Simulation summary

With EAM (force field), we obtain for Ni7Ti2 in #69 a conventional cell volume (Z = 4) of 444.5 Å³.
Calculations on KYP2O7 in Cmcm with r²SCAN yield a cell volume V of 645.9 Å³ and a number of formula units Z of 4.
Calculations on Ti2FeCdO6 in #26 with PBE+U yield a volume of the unit cell (20 atoms) of 218.8 Å³.
With r²SCAN, we obtain for AlIn3N4 in #8 a unit-cell volume of 453.0 Å³, a number of formula units Z of 4 and a volume per atom of 14.16 Å³.
Calculations on TiNbRu2Co2 in Imm2 with PBEsol yield a unit cell volume (12 atoms) of 162.1 Å³.
With r²SCAN, we obtain for LiSr2AuO4 in P4/mmm a unit cell volume of 111.3 Å³, a number of atoms in the cell of 8 and a volume per atom of 13.91 Å³.
Calculations on Ni2Ti2GeSi in #160 with LDA yield a unit cell volume (hexagonal axes, 36 atoms) of 502.7 Å³.
Calculations on LaSbTe3 in #160 with optB86b-vdW yield a cell volume (hexagonal axes, Z = 3) of 529.5 Å³ and a volume per atom of 35.30 Å³.
With rigid-ion Morse (force field), we obtain for ZrCa2O4 in #139 a unit cell volume of 204.7 Å³ and a number of formula units Z of 2.
With PBEsol, we obtain for NiCoAs2 in #164 a cell volume (4 atoms) of 55.04 Å³.
Calculations on NaFeSe2O8 in #12 with PBE yield a cell volume of 345.6 Å³, a number of atoms in the cell of 24 and a volume per atom of 14.40 Å³.
With r2SCAN+rVV10, we obtain for wurtzite-stannite CdCu2SiS4 a unit cell volume of 301.9 Å³ and a number of formula units Z of 2.
With r2SCAN+rVV10, we obtain for Sb2Te2S in Pm a unit cell volume (Z = 2) of 316.1 Å³.
Calculations on Al3Mo4 in #191 with HSE06 yield a unit cell volume (Z = 1) of 102.7 Å³.
With r2SCAN+U, we obtain for ferric oxide (Fe2O3) in #1 a conventional cell volume (80 atoms) of 847.2 Å³.
With r²SCAN, we obtain for LaZnIn3 in I4mm a volume of the unit cell of 249.4 Å³ and a number of formula units Z of 2.
With r²SCAN, we obtain for AlInCu2Te4 in #82 a unit cell volume of 461.0 Å³ and a number of atoms in the cell of 16.
With BEEF-vdW, we obtain for Al2RhNi in #123 a unit cell volume of 52.20 Å³ and a number of atoms in the cell of 4.
With PBEsol, we obtain for NaCl-type cesium fluoride a cell volume V of 211.4 Å³, a number of atoms in the cell of 8 and a volume per atom of 26.43 Å³.
With CAM-B3LYP, we obtain for AuAgCa2O4 in #12 a cell volume V (Z = 2) of 222.9 Å³.
With r2SCAN-L, we obtain for SnCuHf in #187 a unit-cell volume (Z = 2) of 111.2 Å³ and a volume per atom of 18.54 Å³.
With BEEF-vdW, we obtain for Cd3MgSeS3 in #38 a conventional cell volume of 426.2 Å³, a number of formula units Z of 2 and a volume per atom of 26.64 Å³.
With MS0, we obtain for Ti2Sb in #62 a conventional cell volume of 223.5 Å³, a number of atoms in the cell of 12 and a volume per atom of 18.62 Å³.
With r²SCAN, we obtain for Ag2Au3In in Cmmm a cell volume V of 434.9 Å³ and a number of formula units Z of 4.
With r²SCAN, we obtain for layered perovskite TiLaKO4 a volume of the unit cell of 198.9 Å³ and a number of atoms in the cell of 14.
With PBEsol, we obtain for perovskite VYbO3 a volume of the conventional unit cell (20 atoms) of 211.7 Å³ and a volume per atom of 10.59 Å³.
With revPBE, we obtain for diplatinum silicide (Pt2Si) in #139 a volume of the unit cell of 95.80 Å³ and a number of atoms in the cell of 6.
With PBE, we obtain for CaCu5-type Cu5Y a conventional cell volume (Z = 1) of 90.84 Å³ and a volume per atom of 15.14 Å³.
Calculations on indium antimonide-I with PBE yield a volume of the unit cell (8 atoms) of 292.3 Å³.
With r2SCAN+rVV10, we obtain for In8Sr19N7 in #225 a unit cell volume (136 atoms) of 3767 Å³.
With vdW-DF-cx, we obtain for NiAs-type zirconium monotelluride a unit-cell volume of 95.60 Å³ and a number of atoms in the cell of 4.
Calculations on IrMnS4 in #14 with r²SCAN yield a unit cell volume of 170.4 Å³ and a number of formula units Z of 2.